Simulation summary

1. trigonal Ta3HfC2 [#164]: PBEsol+DMFT at 600 K with a fixed double counting minimum of the magnetic-ion character at the VBM and at the CBM (DMFT, 0 if gapless or if the gap is set by a wide band) 0.00 %, electronic heat capacity coefficient by DMFT 5.76 mJ/(mol K²)
2. orthorhombic Pt5BaGe3 [#63]: r²SCAN E_above_hull 0.0 meV per atom, crystal binding energy relative to isolated atoms 5.36 eV per atom, electronic DOS g(EF) 0.38 per eV per atom, unrenormalised electronic heat capacity coefficient 8.01 mJ/(mol K²), density 13.01 g/cm³, formation energy with SOC -0.652 eV per atom
3. orthorhombic Ru7TiO16 [#71]: r²SCAN, harmonic, at constant volume molar heat capacity at constant volume at 298 K (harmonic, r²SCAN) 439 J/(mol K)
4. cubic Co2NbMg(1 1 0) surface [#225], 6.3 Å thick film: PBEsol+DMFT γ 15.448 mJ/(mol K²)
5. tetragonal AlZn4Cu3Y2 [#115]: r²SCAN E_above_hull 77 meV per atom, crystal binding energy relative to isolated atoms 3.26 eV per atom, electronic DOS g(EF) 0.50 per eV per atom, unrenormalised electronic heat capacity coefficient 11.8 mJ/(mol K²), density 6.42 g/cm³
6. tetragonal Zr2TiHf5O2 [#139]: PBEsol+DMFT γ 17.15 mJ/(mol K²)
7. monoclinic Pt2Co5(0 0 1) surface [#12], 11.4 Å thick film: PBEsol+DMFT γ 147.07 mJ/(mol K²)
8. trigonal Ta2Mn2Mg2O9 [#165]: r²SCAN+U Cv(50 K) 36 J/(mol K), Cv(100 K) 110 J/(mol K), Cv(200 K) 226 J/(mol K), Cv(298 K) 286 J/(mol K), Cv(600 K) 346 J/(mol K), Cv(1000 K) 364 J/(mol K)
9. tetragonal ZnCoHf2 [#123]: r²SCAN E_above_hull 29 meV per atom, crystal binding energy relative to isolated atoms 5.03 eV per atom, electronic DOS g(EF) 0.81 per eV per atom, unrenormalised electronic heat capacity coefficient 7.68 mJ/(mol K²), density 11.86 g/cm³, formation energy with SOC -0.303 eV per atom
10. Sc7Pd3H8 [P4/mmm], element: H: r²SCAN, harmonic ω_upper/ω_lower of the lowest phonon gap (r2SCAN, 1 if none) 3.13, r2SCAN-calculated energy of zero-point motion 110.8 meV per atom, lattice vibrational entropy (r2SCAN, T = 298 K) 342 J/(mol K), mean vibration frequency of hydrogen atoms with the r²SCAN meta-GGA 1126 1/cm, H-sublattice mean force constant at the r2SCAN level 76 N/m, RMS displacement of H along one axis at 0 K (r2SCAN) 0.1241 Å
11. Ti8NiSn2 [Cm]: r²SCAN E_above_hull 67 meV per atom, crystal binding energy relative to isolated atoms 4.68 eV per atom, electronic DOS g(EF) 0.48 per eV per atom, unrenormalised electronic heat capacity coefficient 12.3 mJ/(mol K²), density 5.93 g/cm³, formation energy with SOC -0.259 eV per atom
12. VS [Pnma], +2.25% shear strain between [001] and [100]: PBEsol+DMFT γ 6.806 mJ/(mol K²)
13. rhombohedral ZnAg6F12 [#148]: r²SCAN E_above_hull 18 meV per atom, crystal binding energy relative to isolated atoms 3.02 eV per atom, electronic DOS g(EF) 0.36 per eV per atom, unrenormalised electronic heat capacity coefficient 16.0 mJ/(mol K²), density 5.79 g/cm³
14. hexagonal Zr10Si3Sb3 [#189]: r²SCAN E_above_hull 83 meV per atom, crystal binding energy relative to isolated atoms 5.71 eV per atom, electronic DOS g(EF) 0.55 per eV per atom, unrenormalised electronic heat capacity coefficient 20.8 mJ/(mol K²), density 6.77 g/cm³, formation energy with SOC -0.797 eV per atom
15. tetragonal Mg4SrGe3 [#123]: PET-OMAD-S (machine-learned potential) lowest zone-center optical phonon frequency (negative if imaginary) 54.24 1/cm, isotropically averaged linear thermal expansion coefficient (TEC) at 300 K 18.83 ppm/K, mode-averaged Grüneisen parameter at T = 300 K 1.525, Cp at 300 K 192.40 J/(mol K), entropy at 298.15 K 271.04 J/(mol K)
16. orthorhombic CoFe3Hf4 [#47]: PBEsol+DMFT γ 23.064 mJ/(mol K²)
17. Ag2GaTe3 [Cc]: r²SCAN, harmonic, at constant volume molar heat capacity at constant volume at 298 K (harmonic, r²SCAN) 145.8 J/(mol K)
18. a-Hf0.64Lu0.36O0.73N0.73: r²SCAN+rVV10 (remark: a learned potential made the glass) vibrational entropy at 300 K 2.71 k_B per atom, phonon zero-point energy 63.4 meV per atom
19. SrCoZnGa2 [P4/mmm]: r²SCAN E_above_hull 106 meV per atom, crystal binding energy relative to isolated atoms 3.02 eV per atom, electronic DOS g(EF) 0.25 per eV per atom, unrenormalised electronic heat capacity coefficient 2.90 mJ/(mol K²), density 5.92 g/cm³
20. tetragonal In4LaBa3 [#123]: r²SCAN E_above_hull 50 meV per atom, crystal binding energy relative to isolated atoms 3.00 eV per atom, electronic DOS g(EF) 0.44 per eV per atom, unrenormalised electronic heat capacity coefficient 8.40 mJ/(mol K²), density 5.70 g/cm³
21. orthorhombic Be5Ir6Si [#71]: r²SCAN E_above_hull 0.0 meV per atom, crystal binding energy relative to isolated atoms 6.21 eV per atom, electronic DOS g(EF) 0.42 per eV per atom, unrenormalised electronic heat capacity coefficient 11.8 mJ/(mol K²), density 15.24 g/cm³, formation energy with SOC -0.657 eV per atom
22. rhombohedral Mn3NdBa4O12 [#166]: r²SCAN+U Cv(50 K) 106 J/(mol K), Cv(100 K) 212 J/(mol K), Cv(200 K) 344 J/(mol K), Cv(298 K) 410 J/(mol K), Cv(600 K) 472 J/(mol K), Cv(1000 K) 488 J/(mol K)
23. triclinic PdNF [#2]: r²SCAN+rVV10 vib. entropy (50 K) 8.7 J/(mol K), vib. entropy (100 K) 24.3 J/(mol K), vib. entropy (200 K) 53.4 J/(mol K), vib. entropy (298 K) 75.9 J/(mol K), vib. entropy (600 K) 121.2 J/(mol K), vib. entropy (1000 K) 157.2 J/(mol K)
24. NiPt2Zn [Cmmm]: r²SCAN E_above_hull 6 meV per atom, crystal binding energy relative to isolated atoms 4.75 eV per atom, electronic DOS g(EF) 0.56 per eV per atom, unrenormalised electronic heat capacity coefficient 5.28 mJ/(mol K²), density 15.7 g/cm³, formation energy with SOC -0.355 eV per atom
25. Ta5WMo6 [Immm]: r²SCAN E_above_hull 7 meV per atom, crystal binding energy relative to isolated atoms 6.98 eV per atom, electronic DOS g(EF) 0.48 per eV per atom, unrenormalised electronic heat capacity coefficient 13.6 mJ/(mol K²), density 13.98 g/cm³, formation energy with SOC -0.189 eV per atom
26. Au8In2Al [C2/m]: r²SCAN E_above_hull 27 meV per atom, crystal binding energy relative to isolated atoms 3.42 eV per atom, electronic DOS g(EF) 0.29 per eV per atom, unrenormalised electronic heat capacity coefficient 7.6 mJ/(mol K²), density 14.38 g/cm³, formation energy with SOC -0.173 eV per atom
27. NbRuCu [I4mm], (110) surface, 4.6 Å film: PBEsol+DMFT γ 10.764 mJ/(mol K²)
28. tetragonal Co2FeHfB [#123]: r²SCAN E_above_hull 269 meV per atom, crystal binding energy relative to isolated atoms 5.56 eV per atom, electronic DOS g(EF) 0.46 per eV per atom, unrenormalised electronic heat capacity coefficient 5.35 mJ/(mol K²), density 10.63 g/cm³, formation energy with SOC -0.232 eV per atom
29. BaAgTeF [P4/nmm]: r²SCAN+rVV10 vib. entropy (50 K) 33.6 J/(mol K), vib. entropy (100 K) 77.2 J/(mol K), vib. entropy (200 K) 136.4 J/(mol K), vib. entropy (298 K) 174.0 J/(mol K), vib. entropy (600 K) 242.8 J/(mol K), vib. entropy (1000 K) 293.2 J/(mol K)
30. Zr4Bi3 [I-43d]: r²SCAN E_above_hull 46 meV per atom, crystal binding energy relative to isolated atoms 4.65 eV per atom, electronic DOS g(EF) 0.75 per eV per atom, unrenormalised electronic heat capacity coefficient 12.32 mJ/(mol K²), density 9.59 g/cm³, formation energy with SOC -0.387 eV per atom
31. Rh2Sb [Pnma]: PET-MAD, by thermodynamic integration Tm (universal MLIP) 1554 K, uMLIP-predicted latent heat of melting 53.7 kJ/mol, ΔV/V on melting (uMLIP) 6.9 %; vs expt.: melting point 1440 °C (congruent, approximate)
32. tetragonal Sn3MgCa4 [#140]: r²SCAN E_above_hull 13 meV per atom, crystal binding energy relative to isolated atoms 3.18 eV per atom, electronic DOS g(EF) 0.84 per eV per atom, unrenormalised electronic heat capacity coefficient 15.84 mJ/(mol K²), density 3.93 g/cm³, formation energy with SOC -0.710 eV per atom